Calculated properties

crystal	space group	method	result
TiVFe2	Fm-3m	r²SCAN	formation energy -0.1 eV per atom
K3NpO4(O2)2	P21/c	r²SCAN	electron density of states mass 38 m_e; effective density of conduction states at 300 K 5.9e+21 per cm³; distance to the next conduction band of its spin 0.00 eV; hole mass 50 m_e; hole density of states mass 19 m_e; effective density of valence states at 300 K 2e+21 per cm³